Computed values

When rhombohedral KLaO₂ (R-3m, No. 166) is calculated with r2SCAN, the strongest infrared line is 201 cm-1, the strongest infrared line's intensity is 2175 km/mol, the total infrared intensity is 2727 km/mol and the highest polar longitudinal frequency is 490 cm-1.